Computed values

* La₄GaAl₃ (Pmm2, No. 25): DFT-r2SCAN energy of cohesion 4.15 eV atom⁻¹, crystallographic density Dx 4.99 g/cm^3
* La2Ag2Al (C2/m): DFT-r2SCAN energy of cohesion 3.76 eV atom⁻¹, crystallographic density Dx 6.60 g/cm^3
* TiS2I2 (C2/m): r2SCAN+rVV10 energy of cohesion 3.67 eV atom⁻¹, crystallographic density Dx 4.21 g/cm^3, formation energy per atom including spin-orbit coupling -0.868 eV atom⁻¹
* K₃CePa₂Te₆ (C2/m, No. 12): r2SCAN+rVV10 energy of cohesion 4.29 eV atom⁻¹, crystallographic density Dx 5.64 g/cm^3, formation energy per atom including spin-orbit coupling -1.290 eV atom⁻¹
* AuI₇ (P1̄, No. 2): r2SCAN+rVV10 energy of cohesion 1.76 eV atom⁻¹, crystallographic density Dx 5.56 g/cm^3, formation energy per atom including spin-orbit coupling -0.008 eV atom⁻¹